Within r2SCAN and r2SCAN+rVV10, Zn2CdSe3 (Cc) (remark: signs depend on the cell's orientation) is found to have a r33 (ionic) of -0.48 pm/V, a r21 (ionic) of -0.33 pm/V, a r11 (ionic) of 0.29 pm/V, a r62 (ionic) of -0.30 pm/V, a r23 (ionic) of 0.28 pm/V and a r13 (ionic) of 0.26 pm/V. GaAlTeS (P3m1) was studied in r2SCAN and r2SCAN+rVV10 (remark: signs depend on the cell's orientation), where its r22 (ionic) equals -0.10 pm/V, its r51 (ionic) equals 0.25 pm/V, its r33 (ionic) equals -0.17 pm/V and its r13 (ionic) equals -0.24 pm/V.